{"formula": "HoAgS2", "sg": "P43212", "xc": "HSE06", "remark": "4f levels left out", "calculated Eg (direct) [eV]": 2.64}
{"formula": "potassium cadmium hafnium telluride (K2CdHfTe4)", "sg": "P2/m", "xc": "r2SCAN+rVV10", "calculated Eg (direct) [eV]": 0.54, "calculated Eg^SOC [eV]": 0.42}
{"formula": "lanthanum copper oxide (LaCu2O4)", "sg": "C2/m", "xc": "r2SCAN", "calculated Eg (direct) [eV]": 0.45}
{"formula": "silver orthovanadate", "sg": "C2/c", "xc": "AM05", "calculated Eg (direct) [eV]": 1.25}
{"formula": "yttrium iridium oxide (Y3IrO7)", "sg": "P21/m", "xc": "r2SCAN", "calculated Eg (direct) [eV]": 0.48, "calculated Eg^SOC [eV]": 0.50}
{"formula": "copper(I) hexafluoroarsenate", "sg": "C2/m", "xc": "r2SCAN", "calculated Eg (direct) [eV]": 0.06}
{"formula": "CaLaTiO4", "sg": "Aem2", "xc": "HSE06", "calculated Eg (direct) [eV]": 1.93}
{"formula": "C15H18ClF2NO", "sg": "C2", "xc": "HSE06", "calculated Eg (direct) [eV]": 5.08, "calculated Eg^SOC [eV]": 5.03}
{"formula": "C6H8Cl2N2Pt", "sg": "P2/c", "xc": "HSE06", "calculated Eg (direct) [eV]": 2.98, "calculated Eg^SOC [eV]": 2.87, "calculated direct gap Eg,dir with spin-orbit coupling included [eV]": 2.92}
{"formula": "strontium tellurate", "sg": "P2/c", "xc": "HSE06", "calculated Eg (direct) [eV]": 3.74, "calculated Eg^SOC [eV]": 3.74, "calculated direct gap Eg,dir with spin-orbit coupling included [eV]": 3.74}
{"formula": "magnesium iron titanium oxide (MgFeTiO4)", "sg": "P41", "xc": "HSE06", "calculated Eg (direct) [eV]": 2.76}
{"formula": "Cd3O2(SO4)", "sg": "P-1", "xc": "HSE06", "calculated Eg (direct) [eV]": 3.29}